ScTi4Fe5 (space group P4/mmm) by DFT-r2SCAN → imaginary part of the interband dielectric function at 3 eV 31, imaginary part of the interband dielectric function at 5 eV 11
MgCd2ZnSe4 (space group I-4), lithium atom occupying a cadmium lattice site, site 2c at 0 0.5 0.25, in the growth that favours it most by r2SCAN+rVV10 with HSE06 band edges (remark: further charges may be stable) → formation energy in the +1 charge state with the Fermi level at the valence band maximum 1.39 eV, formation energy in the 0 charge state with the Fermi level at the valence band maximum 1.04 eV, formation energy in the -1 charge state with the Fermi level at the valence band maximum 1.42 eV
Ba2HfSTe2Se (space group Immm) by DFT-HSE06 → V/N 32 Å^3/atom
Li2CeMoF8 (space group P-1) by r2SCAN+U → V/N 13 Å^3/atom
Ag2CdSnSSe3 (space group Cm) by DFT-r2SCAN → a-axis length 8.343 Å, length of lattice vector b 8.447 Å, unit-cell parameter c 7.416 Å, D_calc 5.484 g/cm³, mean nearest-neighbour distance 2.520 Å, β angle of the conventional unit cell 124.0 degrees
CsVF5 (space group C2/c) by r2SCAN+U → depth of the opposite-spin VBM below the overall VBM 2.28 eV, CBM offset between the two spin channels 0.70 eV
Mn4Fe5 (space group I4/mmm) by DFT-r2SCAN → D_calc 7.17 g/cm³, formation energy ΔEcp relative to the most competing phases 28 meV atom⁻¹, cohesive energy Ec 4.00 eV per atom, DOS at EF 0.81 per eV per atom
Sr2NpO2N2 (space group I4/mmm) by r2SCAN shifted to the HSE06 gap → RI (long-wavelength limit) 2.58, electronic part of the relative permittivity (εel) 6.65, n(589 nm) 2.71, zero-frequency electronic birefringence Δn(0) 0.522, 589 nm birefringence 0.548, direct absorption onset at α = 1 μm⁻¹ 1.79 eV
Ba2MgPt4Ga3 (space group P-4m2) by DFT-r2SCAN → maximum ρλ over the transport axes 26.0 ×10⁻¹⁶ Ω m²
SnGeO4 (space group Cmmm), holes by HSE06 with spin–orbit coupling → Seebeck coefficient at 300 K and a carrier concentration of 1e+18 cm⁻³ 536 μV K⁻¹, Seebeck coefficient at 300 K and a carrier concentration of 1e+19 cm⁻³ 340 μV K⁻¹, Seebeck coefficient at 300 K and a carrier concentration of 1e+20 cm⁻³ 157 μV K⁻¹, Seebeck coefficient at 300 K and a carrier concentration of 1e+21 cm⁻³ 47 μV K⁻¹
strontium zinc oxysulfide (space group Cmcm) by r2SCAN shifted to the HSE06 gap → direct absorption onset at α = 1 μm⁻¹ 3.88 eV, calculated absorption onset relative to the band gap 0.26 eV, direct absorption onset at α = 10 μm⁻¹ 4.89 eV, optical absorption coefficient for vertical transitions at a wavelength of 589 nm 0.00 per μm, ideal solar cell efficiency η (thickness L = 0.5 μm, direct absorption) 0.4 %
Na2AcNpCl8 (space group P2/m) by r2SCAN+rVV10 → effective density of states in the valence band at 300 K 3.3e+20 per cm³, splitting between the top valence band and the next same-spin band 0.09 eV, absolute energy difference between the majority- and minority-spin VBMs 1.89 eV